First-principles data

formula & theory & free path beyond which half of the heat is carried at 300 K by the Boltzmann equation in r2SCAN+U [nm] & share of the heat-carrying phonons' scattering that is by four-phonon collisions at 300 K by the Boltzmann equation in r2SCAN+U [%] \\
\hline
LiNbO3-type NiTiO$_{3}$ & r²SCAN+U & 42.6 & 3.6 \\